Computed values

At the r2SCAN+rVV10 level, EuAtBr (Pnma, #62) shows a heat of formation of -1.98 eV per atom.

According to r2SCAN+rVV10 shifted to the HSE06 gap, IrCuRb<sub>2</sub>Cl<sub>6</sub> (P-3m1, #164) has a computed E<sub>onset</sub> − E<sub>g</sub> of 0.17 eV, an E<sub>onset</sub> (direct absorption, α = 10/μm) of 2.91 eV, an optical absorption coefficient for vertical transitions at a wavelength of 589 nm of 0.00 per μm and a theoretical maximum power conversion efficiency of a 0.5 μm thick solar cell from direct absorption of 8.0 %.